First-principles data

With r²SCAN+rVV10, we obtain for SiSeS in Ima2, orthorhombic a volume of the conventional unit cell (12 atoms) of 317.2 Å³.
Calculations on Pu2Pt2Ga in P4/mbm, tetragonal with DFT (LDA) (remark: not the ground state) yield a volume of the conventional unit cell of 199.0 Å³ and a number of atoms in the cell of 10.
With DFT-PBEsol, we obtain for ScS2 in C2/m, monoclinic a volume of the conventional unit cell of 227.4 Å³, a number of atoms in the cell of 12 and a volume per atom of 18.95 Å³.
With DFT-PBEsol, we obtain for Mn2CoIrNi5 in Cm, monoclinic a volume of the conventional unit cell of 200.1 Å³ and a number of formula units Z of 2.
Calculations on kuramite Cu3SnS4 with r²SCAN+rVV10 yield a volume of the conventional unit cell of 303.2 Å³, a number of atoms in the cell of 16 and a volume per atom of 18.95 Å³.
With PBEsol+D3(BJ), we obtain for indium nitride a volume of the conventional unit cell (Z = 2) of 62.14 Å³.
With DFT-r2SCAN, we obtain for FeNi5Zn2 in I4/mmm, tetragonal a volume of the conventional unit cell (16 atoms) of 180.0 Å³.
With PET-OMAD-S (machine-learned potential), we obtain for ordered ZnS0.2Se0.4Te0.4 in R3m, rhombohedral a volume of the conventional unit cell (hexagonal axes) of 583.7 Å³ and a number of atoms in the cell of 30.
With DFT (LDA), we obtain for SnZrSe4 in P-3m1, trigonal a volume of the conventional unit cell (Z = 2) of 288.2 Å³.
Calculations on Rb2RaMgBr6 in Fm-3m, cubic with r²SCAN+rVV10 yield a volume of the conventional unit cell (Z = 4) of 1558 Å³.
With r²SCAN+rVV10, we obtain for Al7BN8 in Cm, monoclinic a volume of the conventional unit cell of 313.0 Å³ and a number of formula units Z of 2.
With LDA+U, we obtain for lanthanum disilicate in C2/m, monoclinic a volume of the conventional unit cell (22 atoms) of 312.7 Å³ and a volume per atom of 14.22 Å³.
Calculations on HfPtO4 in C2/m with SevenNet-0+D3(BJ) (machine-learned potential) yield a volume of the conventional unit cell of 151.6 Å³ and a number of atoms in the cell of 12.
With RPBE, we obtain for zirconium silicate in I41/amd, tetragonal a volume of the conventional unit cell (Z = 4) of 273.0 Å³.
With PBE+D3(BJ), we obtain for MgZn2O3 in I-4m2, tetragonal a volume of the conventional unit cell of 144.7 Å³ and a number of formula units Z of 2.
Calculations on PdWP2 in P63/mmc, hexagonal with DFT-r2SCAN yield a volume of the conventional unit cell (8 atoms) of 120.9 Å³ and a volume per atom of 15.12 Å³.
With PBEsol0+SOC, we obtain for PbSn2ZnSe2S2 in Cm a volume of the conventional unit cell of 415.0 Å³ and a number of formula units Z of 2.
Calculations on CrCuAl in P4/nmm, tetragonal with DFT-r2SCAN yield a volume of the conventional unit cell (Z = 2) of 73.72 Å³.
Calculations on MoSi2-type Cr2Al with DFT-PBEsol yield a volume of the conventional unit cell of 73.17 Å³ and a number of atoms in the cell of 6.
Calculations on ZrV5Sn2 in P-4m2 with DFT-PBEsol yield a volume of the conventional unit cell (8 atoms) of 127.1 Å³.
Calculations on LaSc2N3 in P-3m1, trigonal with DFT-PBEsol yield a volume of the conventional unit cell (Z = 1) of 79.25 Å³.
With DFT-r2SCAN, we obtain for aluminum vanadate in Cmcm, orthorhombic a volume of the conventional unit cell of 258.0 Å³ and a number of atoms in the cell of 24.
Calculations on VMo3 in Fm-3m, cubic with vdW-DF2 yield a volume of the conventional unit cell (Z = 4) of 257.6 Å³.
With DFT-PBEsol, we obtain for Na2SiSe3 in Cmc21 a volume of the conventional unit cell (Z = 4) of 660.0 Å³ and a volume per atom of 27.50 Å³.